Within DFT-HSE06, N on O's site in Ba3ZnNb2O9 (P-3m1) (site 6i at 0.17 0.83 0.68) (remark: further charges may be stable) is found to have a trap level Et − Ev (+3/+2) of 1.39 eV, a trap depth Ec − Et (+3/+2) of 2.96 eV, a trap level Et − Ev (+2/−1) of 1.79 eV and a trap depth Ec − Et (+2/−1) of 2.56 eV.

Within MACE-MPA-0 (machine-learned potential), rhombohedral AlLa₂Rh₃ (R3̄m, #166) is found to have an E_f of -0.86 eV per atom.